First-principles data

| formula | symmetry | method | ħω_p (intraband, unscreened) [eV] | minimum unscreened plasma energy over polarizations [eV] | lowest volume plasmon energy E$_{p}$ [eV] | solar absorptivity of the opaque material [%] | VLT (10 nm film) [%] | width of the photon-energy range with hyperbolic dispersion [eV] |
|---|---|---|---|---|---|---|---|---|
| NbBeSi | Pnma | DFT (r2SCAN) | 4.24 | 3.37 | 20.61 | 43 | 22 | 0.00 |